Computed values

Al2CO in P-4m2, N(C) defect, 1 out of 8 by revM06 (remark: doubtful) -> net spin moment of the cell 0.500 μB, largest spin moment on one atom 0.009 μB
C14H20Cl4N2O4U in P-1 by r2SCAN+rVV10 -> elastic constant (C24) 0.7 GPa, elastic constant (C25) 0.0 GPa, elastic constant (C26) -2.6 GPa, elastic constant (C34) -1.8 GPa, elastic constant (C35) -0.7 GPa, elastic constant (C36) -1.9 GPa
ZnSnAsP in I212121 by DFT-r2SCAN -> mean on site force constant (Zn) 103 N/m, mean on site force constant (Sn) 177 N/m, mean on site force constant (As) 161 N/m, mean on site force constant (P) 164 N/m
Rb2Cu9CdV6O26 in Pm by r2SCAN+U -> shear modulus 27 GPa, Young's modulus 73 GPa
AgZrTiS4 in Imm2 by DFT-HSE06 -> calculated band gap 0.36 eV
Sr2CdAs2 in Cmc21, V(Cd)^0 defect, relative to the pure elements, supercell of 30 atoms by DFT-r2SCAN -> defect formation energy 2.46 eV
CdTi2O5 in Cmcm by DFT-r2SCAN -> calculated band gap 2.87 eV
Hf3Pd2ZnAl3 in P-62m by DFT-r2SCAN -> permittivity at 633 nm (ε1) -3.8, permittivity at 633 nm (ε2) 28
Ga2O(PO4) in P-1 by DFT-r2SCAN -> energy above hull 62 meV/atom, cohesive energy 5.03 eV/atom, density 4.88 g/cm³
LaMg6Ge2 in P-3m1, (01-12) surface by DFT-r2SCAN -> surface energy 0.62 J/m²
Hf2Ni2Au in P4/mbm by DFT-HSE06 -> density of states within about 0.2 eV of the Fermi level 0.359 states/eV per atom
Ag7Zn3 in C2/m by DFT-r2SCAN -> states at the Fermi level 0.27 per eV per atom